First-principles data

With r2SCAN, we obtain for Sr3EuRhO6 (R-3c, No. 167) (T/K = 600) a lattice thermal conductivity of 2.3 W/(m K), an isotopically pure lattice thermal conductivity of 2.3 W/(m K), a lattice thermal conductivity in 100 nm grains of 2.0 W/(m K), a lattice thermal diffusivity of 0.85 mm²/s, an isochoric heat capacity of 2.74 MJ/(m³ K) and a heat capacity weighted anharmonic linewidth percent of frequency of 4.3.

Calculations on La2NTeF (I-4m2, No. 119) (T/K = 300) with r2SCAN yield a lattice thermal conductivity of 4.0 W/(m K), an isotopically pure lattice thermal conductivity of 4.0 W/(m K), a lattice thermal conductivity in 100 nm grains of 3.1 W/(m K), a lattice thermal diffusivity of 2.4 mm²/s, an isochoric heat capacity of 1.63 MJ/(m³ K) and a heat capacity weighted anharmonic linewidth percent of frequency of 2.3.

With r²SCAN+rVV10, we obtain for ordered Mg0.4Cd0.6Se (I-4m2, No. 119) (T/K = 300) a lattice thermal conductivity (a) of 5.2 W/(m K), a lattice thermal conductivity (b) of 5.2 W/(m K) and a lattice thermal conductivity (c) of 3.8 W/(m K).

With r2SCAN, we obtain for TiMnRhGe (F-43m, No. 216) (T/K = 600) a lattice thermal conductivity of 8.4 W/(m K), an isotopically pure lattice thermal conductivity of 8.6 W/(m K), a lattice thermal conductivity in 100 nm grains of 6.8 W/(m K), a lattice thermal diffusivity of 2.7 mm²/s, an isochoric heat capacity of 3.08 MJ/(m³ K) and a heat capacity weighted anharmonic linewidth percent of frequency of 0.79.